Computed values

According to r²SCAN with HSE06 band edges, Al on Li's site in Li5AlO4 in Pbca (site 8c at 0.1 0.14 0.13) (remark: further charges may be stable) has a zero phonon line (hole capture at charge +1) of 5.01 eV, a relaxation energy (hole capture at charge +1) of 1.89 eV, a mean phonon energy (hole capture at charge +1) of 72 meV, a lower bound on the Huang Rhys factor (hole capture at charge +1) of 26.2, a classical barrier to nonradiative capture (hole capture at charge +1) of 1.29 eV and an emission peak if radiative (hole capture at charge +1) of 3.12 eV.

At the r²SCAN with HSE06 band edges level, an indium vacancy in Ag1 In1 S5 Zn3 in P1 (on the 1a site, fractional coordinates 0.5, 0.74, 0.2) (remark: further charges may be stable) shows a zero phonon line (electron capture at charge +1) of 1.43 eV and a relaxation energy (electron capture at charge +1) of 1.62 eV.

According to r²SCAN with HSE06 band edges, a cobalt-for-gallium substitution in ordered Ba0.5Ca0.5Ga2O4 in Imm2 (remark: further charges may be stable) has a zero phonon line (electron capture at charge +1) of 3.04 eV, a relaxation energy (electron capture at charge +1) of 0.93 eV, a mean phonon energy (electron capture at charge +1) of 74 meV, a lower bound on the Huang Rhys factor (electron capture at charge +1) of 12.6 and an emission peak if radiative (electron capture at charge +1) of 2.11 eV.

According to r²SCAN with HSE06 band edges, a silver interstitial in Ag1 La3 O6 in P2/m (remark: further charges may be stable) has a zero phonon line (hole capture at charge +1) of 1.23 eV and a classical barrier to nonradiative capture (hole capture at charge +1) of 0.10 eV.